* SrSn2O3 (Cmcm, orthorhombic): MACE-MPA-0 (machine-learned potential) unit cell volume 466.4 Å³, number of formula units Z 4
* 2H-SiC (P63mc): PET-OMAD-S (machine-learned potential) volume of the conventional unit cell 41.43 Å³, number of atoms in the cell 4, volume per atom 10.36 Å³
* Mg2AlNbO6 (I4/m): r2SCAN meta-GGA cell volume V 205.7 Å³, number of atoms in the cell 20
* Zr2TiVSi4 (Pmm2, orthorhombic): DFT (PBEsol) conventional cell volume 126.8 Å³, number of formula units Z 1
* GeC11F24 (P1, triclinic): rev-vdW-DF2 unit cell volume (36 atoms) 501.1 Å³
* Rh2ZnGe (P4/mmm, tetragonal): BEEF-vdW unit cell volume 56.96 Å³, number of atoms in the cell 4
* La2Ag4ZnGa3 (P-4m2, tetragonal): r2SCAN meta-GGA volume of the conventional unit cell (10 atoms) 211.1 Å³
* In4Sb3P (P-43m): DFT (PBEsol) cell volume V 257.2 Å³, number of atoms in the cell 8, volume per atom 32.15 Å³
* InAl2P3 (P3m1, trigonal): r2SCAN meta-GGA unit cell volume 132.8 Å³, number of formula units Z 1
* SrO2 (I4/mmm): revPBE unit cell volume (6 atoms) 90.07 Å³, volume per atom 15.01 Å³
* RuCoCu2 (P3m1, trigonal): PET-OMat-S (machine-learned potential) volume of the unit cell 49.20 Å³, number of formula units Z 1
* LaCuAl6 (P4/mmm): DFT (PBEsol) volume of the unit cell (Z = 1) 151.5 Å³